Compound & Space group & Case & Method & Result \\
\hline
Ni3Sb & Pm-3m & - & WC & near-Fermi-level density of states (DOS, window half-width ≈ 0.2 eV) 0.901 states/eV per atom; mean Fermi velocity ⟨v_F⟩ 2.719 10⁵ m/s \\
Ba2H3I & P-3m1 & (11-20) surface, 8.9 Å film & WC & surface electron affinity χ 1.31 eV \\